Calculated properties

At the DFT-r2SCAN level, MgAl4 (No. 71) shows an absorptive part of the interband relative permittivity at 3 eV of 6.8 and an absorptive part of the interband relative permittivity at 5 eV of 1.4.

According to r2SCAN+rVV10, AgC6F5 (Cmcm) has a convex hull distance ΔE_hull of 391 meV atom⁻¹, a cohesive energy of 5.16 eV atom⁻¹ and a density ρ of 3.03 g cm⁻³.

According to r2SCAN+rVV10, NaGaThCl6 (No. 102) has a nearest-neighbour bond length d(Th–Cl) of 2.69 Å, a nearest-neighbour bond length d(Na–Cl) of 2.79 Å and a nearest-neighbour bond length d(Ga–Cl) of 2.89 Å.

At the DFT-HSE06 level, CsSi8H (No. 11) shows a calculated energy gap of 1.2 eV.

According to BLYP, TaTiSi (No. 189) has a formation energy from the elements of -0.4 eV atom⁻¹.

At the r2SCAN + SOC level, conduction electrons in La3YSc4O12 (No. 6) shows a max. power factor/τ (T = 300 K) of 6.3 ×10¹⁰ W/(m K² s), a max. power factor/τ (T = 600 K) of 16 ×10¹⁰ W/(m K² s) and a max. power factor/τ (T = 900 K) of 22 ×10¹⁰ W/(m K² s).

According to r2SCAN+U, AgNi(SO4)F (No. 2) has an electric field gradient Vzz at Ag of 7.46 ×10²¹ V/m², a η of the EFG at Ag of 0.84, an electric field gradient Vzz at S of -0.84 ×10²¹ V/m², a η of the EFG at S of 0.54, a S quadrupolar coupling constant CQ (absolute value) of 1.41 MHz and a highest nuclear quadrupole resonance frequency of sulfur of 0.741 MHz.

At the r2SCAN+rVV10 level, CsMn2Se3 (No. 63) shows a maximum on-site magnetic moment of 3.83 μB, a magnetization of 0.00 T, an absolute DOS spin polarization at EF of 0.00 % and an energy gain of the FM state over the most stable alternative spin configuration of -165 meV per magnetic atom.

According to r2SCAN with HSE06 band edges, fluorine replacing sulfur in SrS3 (No. 113) (site 4e at 0.18 0.68 0.47) has a number of unpaired electrons (q = +1) of 0.00, a number of unpaired electrons (q = 0) of 1 and a number of unpaired electrons (q = -1) of 0.00.

At the DFT-r2SCAN level, BaGa12Ge4 (No. 204) shows a Ba 5p orbital occupancy per atom of 5.9, an occupied Ba 5p band centre relative to EF of -13.61 eV, a Ga 4s orbital occupancy per atom of 1.2, an occupied Ga 4s band centre relative to EF of -5.85 eV, a Ga 4p orbital occupancy per atom of 1.9 and an occupied Ga 4p band centre relative to EF of -3.52 eV.

According to DFT-r2SCAN, LaMg2Pd (No. 63) has an axial thermal expansivity (1/a)(da/dT) at 300 K of 9.1 10⁻⁶/K, an axial thermal expansivity (1/b)(db/dT) at 300 K of 14.3 10⁻⁶/K and an αc(300 K) of 20.0 10⁻⁶/K.

At the DFT-r2SCAN level, Cs4NaGeWO3F9 (No. 160) shows a calculated minimum direct band gap of 4.82 eV.

At the r2SCAN+U level, NdMnO3 (Pnma) shows an electric field gradient Vzz at Mn of -0.73 ×10²¹ V/m², a η of the EFG at Mn of 0.14, a Mn quadrupolar coupling constant CQ (absolute value) of 5.82 MHz and a highest nuclear quadrupole resonance frequency of manganese of 1.74 MHz.

According to DFT-HSE06, FeRh2Pd (No. 123) has a calculated energy gap of 0.0 eV.

According to DFT-r2SCAN, Sc2InAl3N6 (No. 164) (-0.8% biaxial strain in the (0001) plane) has an E_strain of 2.494 meV atom⁻¹ and a ⟨σ∥⟩ (tension positive) of -4.719 GPa.

According to r2SCAN+rVV10, Al2WSiON4 (No. 156) has a bulk modulus B of 163 GPa.

According to r2SCAN+rVV10, calcium fluoride (111) (Fm-3m) on a strontium orthotitanate (001) (I4/mmm) substrate has a work of separation (WoS) of 0.462 J/m², a minimum distance across the interface d_min of 2.46 Å and an interface dipole barrier of 0.874 eV.

According to DFT-HSE06, a hydrogen interstitial defect neighboring zirconium replacing aluminum in w-AlN has a metastable charge-state transition level (2+/+) referenced to the VBM of 3.48 eV, a metastable charge-state transition level (2+/+) under the CBM of 2.12 eV, a metastable charge-state transition level (+/0) referenced to the VBM of 1.34 eV and a metastable charge-state transition level (+/0) under the CBM of 4.26 eV.

At the DFT-HSE06 level, Ba3SiO5 (No. 140) (remark: without LO-TO splitting) shows a top zone-centre optical mode of 905 1/cm.

At the r2SCAN + SOC level, ZrTi6Mo2 (P-3m1) shows a m_orb(Zr) for M ∥ c of -0.004 μB and an orbital moment μL of Zr for spins parallel to the a axis of -0.003 μB.

According to DFT-HSE06, a chlorine interstitial defect in a-Sr0.2Ti0.2O0.6 (remark: this method missed its lab check; a learned potential made the glass; only 2 of 6 sites gave a value) has a σ of the vertical level E − EV over sites, q = 0 → +1 of 0.36 eV.

At the PET-MAD-S 1.6 (machine-learned potential) level, Cd3Zn2S4Te (R3m) shows a lowest zone-centre optic mode frequency (negative when imaginary) of 28.87 1/cm, an isotropic average of the lattice thermal conductivity tensor at 300 K of 6.207 W/(m·K), a κph(300 K) perpendicular to the c axis of 6.813 W/(m·K), a lattice thermal conductivity κL along c at 300 K of 4.996 W/(m·K) and a κl,avg (300 K, no isotope scattering) of 6.385 W/(m·K).

At the DFT-r2SCAN level, Ca3TaN3 (No. 63) shows a total (electronic + ionic) dielectric constant of 18.

At the MACE-MPA-0 (machine-learned potential) level, In substituting for Al in La5Pd2Al (Fmmm) (1 in 4) shows a substitution energy E_sub of -0.4 eV.